[Stillinger-Weber (force field)] ordered ZnS₀.₅Se₀.₅ (R3m, #160): conventional cell volume (hexagonal axes) = 257.1 Å³, number of atoms in the cell = 12
[DFT-PBEsol] cristobalite-type germanium oxide (P4₁2₁2, #92): conventional cell volume = 178.3 Å³, number of atoms in the cell = 12
[DFT (r2SCAN)] Zn₄Sn₃WP₁₆O₄₈ (P1, #1): conventional cell volume (Z = 1) = 983.5 Å³
[optB86b-vdW] thallium antimony disulfide (R-3m, #166): conventional cell volume (hexagonal axes) = 308.4 Å³, number of atoms in the cell = 12, volume per atom = 25.70 Å³
[r2SCAN+rVV10] C12H12CdI2N2 (C2/c): conventional cell volume (Z = 4) = 1404 Å³
[r2SCAN+rVV10] C5H5BBrF4N (C2/c): conventional cell volume (68 atoms) = 784.7 Å³
[MACE-MPA-0 (machine-learned potential)] BaIrPtS₆ (P312, #149): conventional cell volume = 231.7 Å³, number of formula units Z = 1
[DFT-PBEsol] Ge₂Si₂C (Cm, #8): conventional cell volume = 333.8 Å³, number of atoms in the cell = 20, volume per atom = 16.69 Å³
[hybrid DFT (HSE06)] Ba6CoNi2Ge3 (Cm) (remark: doubtful): conventional cell volume = 903.8 Å³, number of atoms in the cell = 24
[DFT (r2SCAN)] NiSi5P4 (I-4): conventional cell volume = 357.2 Å³, number of formula units Z = 2
[r2SCAN+rVV10] WNi6Zn (P4/mmm): conventional cell volume (8 atoms) = 89.25 Å³, volume per atom = 11.16 Å³
[r2SCAN+rVV10] Li₅InO₄ (I-42m, #121): conventional cell volume (Z = 2) = 199.2 Å³
[PET-OMAD-S (machine-learned potential)] Mg₃Pb₃Se₅Te (P3m1, #156): conventional cell volume = 389.2 Å³, number of atoms in the cell = 12
[r2SCAN+D3] BiSc₄IrSb₄I₃₀ (P1, #1): conventional cell volume = 1603 Å³, number of formula units Z = 1, volume per atom = 40.08 Å³
[r2SCAN+rVV10] KSb₂ (C2/m, #12): conventional cell volume = 420.6 Å³, number of atoms in the cell = 12, volume per atom = 35.05 Å³
[PBE+U] Li₂Ag₃MnF₈ (P1, #1): conventional cell volume = 194.9 Å³, number of formula units Z = 1, volume per atom = 13.92 Å³
[SevenNet-0+D3(BJ) (machine-learned potential)] Tl₄O₄Cl₂IBr (Fmm2, #42): conventional cell volume = 1158 Å³, number of formula units Z = 4
[DFT (r2SCAN)] MnIrB (Amm2): conventional cell volume = 483.0 Å³, number of formula units Z = 14
[hybrid DFT (HSE06)] Pb₂BiMgTiNbO₉ (P3c1, #158): conventional cell volume = 392.1 Å³, number of atoms in the cell = 30
[DFT (r2SCAN)] Mg₄Hg₄TeSSe₆ (Cm, #8): conventional cell volume (32 atoms) = 901.2 Å³
[DFT (r2SCAN)] PdZnAs (F-43m, #216): conventional cell volume (12 atoms) = 208.9 Å³, volume per atom = 17.41 Å³
[r2SCAN+rVV10] tetraphosphorus trisulfide (R3m, #160): conventional cell volume (hexagonal axes) = 505.1 Å³, number of atoms in the cell = 21
[PBE+D3(BJ)] WReS3Se (Cm): conventional cell volume (24 atoms) = 425.0 Å³
[SevenNet-l3i5 (machine-learned potential)] Cd₂Zr₃O₈ (C2/m, #12): conventional cell volume = 383.6 Å³, number of formula units Z = 2
[DFT (r2SCAN)] CsYRu₄Ge₂As₂ (P4/mmm, #123): conventional cell volume = 212.8 Å³, number of formula units Z = 1
[MACE-MPA-0 (machine-learned potential)] praseodymium sesquioxide (P6/mmm, #191): conventional cell volume (5 atoms) = 111.2 Å³
[DFT (r2SCAN)] MgZrNi₂ (Immm, #71): conventional cell volume (Z = 2) = 119.7 Å³, volume per atom = 14.96 Å³
[r2SCAN+U] CuPd4O5 (C2/c): conventional cell volume = 486.0 Å³, number of atoms in the cell = 40, volume per atom = 12.15 Å³
[DFT (r2SCAN)] V4AlC3 MAX phase (P63/mmc): conventional cell volume (16 atoms) = 166.2 Å³
[MACE-MPA-0 (machine-learned potential)] Gd₂MnFe₂ (Immm, #71) (remark: doubtful: it relaxed to a cell whose proportions differ from the given one's by over 8%): conventional cell volume (10 atoms) = 186.2 Å³
[DFT (r2SCAN)] Sc9In3O2 (P-3m1): conventional cell volume (14 atoms) = 268.0 Å³
[PET-OMAD-S (machine-learned potential)] NbV5C3 (P31m): conventional cell volume = 100.2 Å³, number of atoms in the cell = 9